First-principles data

Compound & Space group & Method & Remark & Result \\
\hline
CdZn4Te4S & Imm2 & HSE06 hybrid DFT & - & calculated energy gap 1.9 eV \\
triclinic KLaIn2I5Cl & P1 & PET-MAD-S 1.6 (machine-learned potential) & - & frequency of the lowest Γ-point optical mode (negative values denote imaginary frequencies) 21.32 cm⁻¹ \\
orthorhombic Al3PAs2 & Cmc21 & GFN1-xTB (tight binding) & - & frequency of the lowest Γ-point optical mode (negative values denote imaginary frequencies) 55.90 cm⁻¹ \\
hexagonal ScZnSn & P63/mmc & r2SCAN meta-GGA & - & imaginary dielectric function ε2 (interband only) at 3 eV 16; imaginary dielectric function ε2 (interband only) at 5 eV 9.7 \\
orthorhombic Ag3AsS4 & Pmn21 & r2SCAN + spin-orbit coupling & The undoped crystal's own electrons and holes change the coefficient by 10 μV/K or more up to 10¹⁹ per cm³ at 900 K, and the second set's often at heavier doping and lower temperature too. Those values hang on the gap, and on giving electrons and holes the same relaxation time. r2SCAN usually makes a gap too narrow. HSE06 gives these bands a gap of 1.56 eV & σ/τ at zero doping and T = 600 K 0.0018 ×10¹⁸ per Ω m s; σ/τ at zero doping and T = 900 K 0.047 ×10¹⁸ per Ω m s \\
La4SnSi3 & Cm & r2SCAN meta-GGA & - & elastic constant C11 91.3 GPa; elastic constant C12 40.4 GPa; elastic constant C13 38.6 GPa; elastic constant C22 113 GPa; elastic constant C23 50.0 GPa; elastic constant C33 125 GPa \\
Fr2Tl2Pb & C2/c & r2SCAN meta-GGA & - & Tl 6s orbital occupancy per atom 1.6; centre of gravity of the occupied Tl 6s states with respect to the Fermi energy -6.01 eV; Tl 6p orbital occupancy per atom 1.8; centre of gravity of the occupied Tl 6p states with respect to the Fermi energy -2.22 eV; Pb 6s orbital occupancy per atom 1.7; centre of gravity of the occupied Pb 6s states with respect to the Fermi energy -8.06 eV \\
Sc4Pt2AuZn & R-3m & r2SCAN meta-GGA & - & CIE L* 68; redness (a*) 10; colour coordinate b* 20; C* (CIELAB color) 22 \\